First-principles data

Formula; Symmetry; System; Functional; Remark; Result
FeAl2Se3S; P1; -; DFT (r2SCAN); -; largest spin moment within a sphere 3.32 μB
triclinic Na4P4O12·4H2O; P-1, triclinic; -; DFT (r2SCAN); -; "elastic constant (C11) 43.6 GPa; elastic constant (C12) 22.6 GPa; elastic constant (C13) 18.8 GPa; elastic constant (C22) 61.8 GPa; elastic constant (C23) 20.5 GPa; elastic constant (C33) 51.3 GPa"
monoclinic HfO2; P21/c; Ca on Hf's site next to Sr on Hf's site; PBE0; "the host may rearrange around Ca_Hf–Sr_Hf(-1); the host may rearrange around Ca_Hf–Sr_Hf(-2)"; transition level above valence band (-1/-2) 1.44 eV
orthorhombic ZnInGaO4; Cmcm, orthorhombic; substitutional nitrogen impurity at the oxygen site, 8g site at (0.24, 0.51, 0.25), under growth conditions most favorable to the defect; r²SCAN with HSE06 band edges; -; formation energy with Fermi level in mid gap 2.90 eV
hexagonal Sc3IrAl3Si2; P-62m, hexagonal; gap: HSE06; Meep, on PBEsol; -; "mask's difference in best focus between two pitches 9.4 nm; contrast of the mask's dense lines 91.8 %"
tetragonal Hf2ZrGa2; P4/mbm, tetragonal; -; DFT (r2SCAN); -; energy of formation -0.53 eV per atom
VWNbRu; F-43m; -; hybrid DFT (HSE06); -; calculated band gap 0.00 eV
cubic YMg2Au; F-43m, cubic; -; DFT (r2SCAN); -; "wavelength (dip in reflectance) 540 nm; reflectance (dip in reflectance) 34 %"